First-principles data

Crystal  Symmetry  System  Method  Theoretical Kane energy E$_P$ of the lowest direct interband transition [eV]
FeF4  Fdd2  gap: HSE06, wavelength: 193, thickness: 500  r²SCAN+U  0.02